Computed values

amorphous Si74C26 at 2.487 g/cm³; r²SCAN+rVV10 (remark: a learned potential made the glass); Cahill-Pohl minimum thermal conductivity at 300 K 1.3 W/(m K); Cahill-Pohl minimum thermal conductivity at high temperature 1.7 W/(m K); longitudinal speed of sound 8.55 km/s; transverse speed of sound 5.14 km/s
amorphous Se<sub>0.64</sub>Sb<sub>0.22</sub>As<sub>0.14</sub>; r²SCAN+rVV10 (remark: a learned potential made the glass; its conductivities tend to be high); Cahill-Pohl minimum thermal conductivity at 300 K 0.26 W/(m K); Cahill-Pohl minimum thermal conductivity at high temperature 0.26 W/(m K); longitudinal speed of sound 2.21 km/s; transverse speed of sound 1.16 km/s
amorphous Te<sub>0.74</sub>Ge<sub>0.19</sub>S<sub>0.07</sub>; r²SCAN+rVV10 (remark: a learned potential made the glass; its conductivities tend to be high); Cahill-Pohl minimum thermal conductivity at 300 K 0.23 W/(m K); Cahill-Pohl minimum thermal conductivity at high temperature 0.23 W/(m K); longitudinal speed of sound 2.14 km/s; transverse speed of sound 1.14 km/s
amorphous aluminum silicon oxynitride (Al<sub>0.55</sub>Si<sub>0.45</sub>O<sub>1.07</sub>N<sub>0.437</sub>); r²SCAN+rVV10 (remark: a learned potential made the glass); Cahill-Pohl minimum thermal conductivity at 300 K 1.4 W/(m K); Cahill-Pohl minimum thermal conductivity at high temperature 1.9 W/(m K); longitudinal speed of sound 8.22 km/s; transverse speed of sound 4.62 km/s